DFT results

RbLuSb2O7 (Ima2, #46) | r2SCAN | magnetic moment 0.00 μB/formula unit